Computed values

According to DFT (r2SCAN), Au<sub>2</sub>SnSb in P6<sub>3</sub>/mmc has a M<sub>tot</sub> per f.u. of 0.00 μ_B.